formula	symmetry	case	method	remark	formation energy with Fermi level at valence band top (charge +4) [eV]	formation energy with Fermi level at valence band top (charge +3) [eV]	formation energy with Fermi level at valence band top (charge +2) [eV]	formation energy with Fermi level at valence band top (charge +1) [eV]	formation energy with Fermi level at valence band top (charge 0) [eV]	formation energy with Fermi level at valence band top (charge -1) [eV]
Zn$_{2}$MoO$_{4}$(TeO$_{3}$)	No. 4	point defect Te$_{\mathrm{Zn}}$, Wyckoff position 2a at (0.02, 0, 0.26), chemical potentials most favourable to the defect	r²SCAN with HSE06 band edges	further charges may be stable	-5.65	-4.50	-3.90	-0.68	1.89	5.66